## Al4Pd3Fe (P4/mmm)
r²SCAN results
Fermi-level density of states: 0.35 per eV per atom

## YAl (Cmcm)
r²SCAN results
Fermi-level density of states: 0.56 per eV per atom

## Ag2Ca (Imma)
r²SCAN results
Fermi-level density of states: 0.36 per eV per atom

## ScSe (P63/mmc)
r²SCAN results
Fermi-level density of states: 0.58 per eV per atom

## Ga9Pd3Sr2 (C2/c)
r²SCAN results
Fermi-level density of states: 0.19 per eV per atom

## InRu2La5 (I4/mcm)
r²SCAN results
Fermi-level density of states: 0.98 per eV per atom

## ZnNi2P (Pnma)
r²SCAN results
Fermi-level density of states: 0.26 per eV per atom

## Ir2RhFe2Y2B4 (Fmmm)
r²SCAN results
Fermi-level density of states: 0.48 per eV per atom

## Sc4PdAl12 (Im-3m)
r²SCAN results
Fermi-level density of states: 0.26 per eV per atom

## Sc6WBi2 (P-62m)
r²SCAN results
Fermi-level density of states: 0.34 per eV per atom

## Ga4Au3PtBa2 (P-4m2)
r²SCAN results
Fermi-level density of states: 0.52 per eV per atom

## Ni4Si (I4/m)
r²SCAN results
Fermi-level density of states: 0.88 per eV per atom

## La2Pt4Ga3Si (P-4m2)
r²SCAN results
Fermi-level density of states: 0.53 per eV per atom

## RhAlPtO6 (P-31c)
r²SCAN results
Fermi-level density of states: 0.21 per eV per atom

## Al4Cu8La (I4/mmm)
r²SCAN results
Fermi-level density of states: 0.40 per eV per atom

## ZnTi4Hf (P4/mmm)
r²SCAN results
Fermi-level density of states: 1.19 per eV per atom

## Pt3Ba2Si5 (Ibam)
r²SCAN results
Fermi-level density of states: 0.30 per eV per atom

## CrNb2B2 (P4/mbm)
r²SCAN results
Fermi-level density of states: 0.27 per eV per atom

## Pd5RhLa6 (Immm)
r²SCAN results
Fermi-level density of states: 0.71 per eV per atom

## Fe4ErGe2 (P42/mnm)
r²SCAN results
Fermi-level density of states: 0.49 per eV per atom

## rock-salt GdTe
r2SCAN+rVV10 results
Fermi-level density of states: 0.62 per eV per atom

## SrGa4Sn2 (C2/c)
r²SCAN results
Fermi-level density of states: 0.23 per eV per atom

## Ag3ScY4 (Pmmm)
r²SCAN results
Fermi-level density of states: 0.87 per eV per atom

## AlNb3Ti4 (P4/mmm)
r²SCAN results
Fermi-level density of states: 1.00 per eV per atom

## FeMnTiSi (F-43m)
r²SCAN results
Fermi-level density of states: 0.73 per eV per atom

## AlPd3Sc4 (P4/mmm)
r²SCAN results
Fermi-level density of states: 0.61 per eV per atom

## AuCu6Pt5 (Cmmm)
r²SCAN results
Fermi-level density of states: 0.49 per eV per atom

## IrPt2Te6 (P-31m)
r2SCAN+rVV10 results
Fermi-level density of states: 0.18 per eV per atom

## Zr2CoPt (Amm2)
r²SCAN results
Fermi-level density of states: 0.68 per eV per atom

## Ni6CuAl3 (P21/m)
r²SCAN results
Fermi-level density of states: 0.52 per eV per atom

## In2TiMg5 (Amm2)
r²SCAN results
Fermi-level density of states: 0.36 per eV per atom

## Al2Cu2La (I4/mmm)
r²SCAN results
Fermi-level density of states: 0.57 per eV per atom